formula	space group	functional	result
Li4CdO3	R-3m	r2SCAN meta-GGA	Fröhlich electron–LO-phonon coupling constant α for the conduction band 2.16; Fröhlich polaron binding energy for electrons 157.2 meV; Fröhlich polaron mass for electrons 0.940 m0; hole Fröhlich coupling constant α 3.97; hole Fröhlich polaron binding energy E<sub>pol</sub> 300.5 meV; high-frequency relative permittivity used in polaron modelling 3.42
trigonal erbium oxysulfide	P-3m1	r2SCAN meta-GGA	Fröhlich electron–LO-phonon coupling constant α for the conduction band 1.67; Fröhlich polaron binding energy for electrons 99.3 meV; Fröhlich polaron mass for electrons 0.896 m0; hole Fröhlich coupling constant α 2.33; hole Fröhlich polaron binding energy E<sub>pol</sub> 140.7 meV; average energy of the polar LO modes 58 meV
ilmenite-type zinc metagermanate	R-3	r2SCAN meta-GGA	Fröhlich electron–LO-phonon coupling constant α for the conduction band 1.27; Fröhlich polaron binding energy for electrons 91.8 meV; Fröhlich polaron mass for electrons 0.325 m0; average energy of the polar LO modes 71 meV; high-frequency relative permittivity used in polaron modelling 4.03; total (electronic + ionic) dielectric constant used for polaron modeling 14.2